Simulation summary

Fe1 Li1 O6 Pm2 [R$\bar{3}$] by r2SCAN+U => average atomic basin volume of lithium from Bader analysis 2.6 Å³, average atomic basin volume of promethium from Bader analysis 15.1 Å³, average atomic basin volume of iron from Bader analysis 5.9 Å³, average atomic basin volume of oxygen from Bader analysis 11.6 Å³
Bi4 Mg4 Ni5 [R3m] by r2SCAN meta-GGA => abs. cross section per particle volume (small sphere in water, 400–700 nm) 14 μm²/μm³, abs. cross section per particle volume (small sphere in water, 700–1350 nm) 10 μm²/μm³
Ag(001) on MoC(10$\bar{1}$1) by r2SCAN+rVV10 => reversible work per unit area to separate the interface into two free surfaces 2.31 J/m2, adhesion work (no more than twice the surface energy of the metal) 2.31 J/m2, θ$_{c}$ 38.2 degrees, equilibrium interface separation d$_{eq}$ 2.25 angstrom
Ga1 H5 K2 [P4/mmm], at the lattice parameters of K$_{2}$AlH$_{5}$ by DFT-LDA => min. optical phonon freq. at Γ (imag. as negative) 93.17 1/cm
Ag2 Ca1 In1 S4 [I$\bar{4}$2m] by DFT (PBEsol) => min. optical phonon freq. at Γ (imag. as negative) 39.24 1/cm
Zr2Ru5SiB2 [P4/mbm] by r2SCAN meta-GGA => average volume per atom 13.1 Å³ per atom
Au1 Ge1 Nd1 [P6$_{3}$mc] by r2SCAN meta-GGA => per cent change in a-axis length for a unit-cell volume change of 1 per cent 0.15, percent change in lattice parameter c per 1% change in volume 0.70
Co2 Ge4 Y3 [C2/m] by r2SCAN meta-GGA => V$_{zz}$(Co) 4.80 ×10²¹ V/m², EFG asymmetry parameter η at the Co site 0.89, abs(C$_{Q}$) for Co 48.7 MHz, highest Co NQR frequency 9.54 MHz
Al2 As3 Ga1 [Cc] by r2SCAN meta-GGA => hole effective mass perpendicular to the bc plane 0.47 mₑ, hole effective mass along the b axis 0.48 mₑ, c-axis hole mass m$_{h}$,c 0.48 mₑ
cubic K$_{2}$Sn$_{2}$O$_{3}$ by r2SCAN+rVV10 => magnetic moment per atom 0.00 μB per atom
B1 Mg3 N3 [P4/mmm], for T = 600 K by r2SCAN meta-GGA => a-axis lattice thermal conductivity of a single 100 nm grain 7.1 W/m-K, b-axis lattice thermal conductivity of a single 100 nm grain 7.1 W/m-K, c-axis lattice thermal conductivity of a single 100 nm grain 4.0 W/m-K
Ce1 Pa1 Se2 [R$\bar{3}$m] by r2SCAN meta-GGA => D(E$_{F}$) with spin-orbit interaction 1.11 per eV per atom
As1 B1 F1 H4 N1 O4 [Cc], electrons in the conduction band by HSE06 with spin–orbit coupling => thermopower at 900 K for a doping level of 1e+18 cm⁻³ -578 uV/K, thermopower at 900 K for a doping level of 1e+19 cm⁻³ -381 uV/K, thermopower at 900 K for a doping level of 1e+20 cm⁻³ -192 uV/K, thermopower at 900 K for a doping level of 1e+21 cm⁻³ -57 uV/K
Ru3 Si1 [Fm$\bar{3}$m] by DFT-LDA (remark: doubtful: it includes the strain energy of another functional's geometry) => E$_{f}$ 0.08 eV per atom
Cr3C2 [P4/mbm] by TM (remark: doubtful: the cell's symmetry or starting geometry may have kept it from a lower structure) => electronic DOS in a window of about ±0.2 eV centered on the Fermi energy 0.870 states/eV per atom
Ag2 Fr1 Rb1 Te2 [P$\bar{3}$m1] by r2SCAN+rVV10 => Te 5p orbital occupancy per atom 5.0, VBM-referenced center of mass of the occupied Te 5p partial DOS -2.14 eV
Hf1 Mn1 N2 [P3m1] by SevenNet-0 (machine-learned potential) => min. optical phonon freq. at Γ (imag. as negative) 101.4 1/cm
Co1 In2 Sr1 [Cmcm] by r2SCAN meta-GGA => average volume per atom 23.5 Å³ per atom
Zr2TiGa [P4/mmm] by r2SCAN meta-GGA => B$_{0}$ 102 GPa
C$_{10}$H$_{10}$O$_{2}$S$_{2}$ [C2/c], (010) biaxial strain, ε = +0.75% by HSE06+D3 => m$_{e}$* 2.52 mₑ
BiIn3Te6 [P-1] by r2SCAN+rVV10 => E$_{f}$ -0.37 eV per atom
C2 Sn2 Ta1 Ti3 [P3m1] by r2SCAN meta-GGA => electronic density of states at the Fermi level N(E$_{F}$) 0.46 per eV per atom
Au1 N1 V3 [Pm$\bar{3}$m] by r2SCAN meta-GGA => E$_{f}$ -0.73 eV per atom
N2 O1 Sc3 [Immm] by r2SCAN meta-GGA => interband part of Im ε(ω) at a photon energy of 3 eV 0.27, interband part of Im ε(ω) at a photon energy of 5 eV 3.5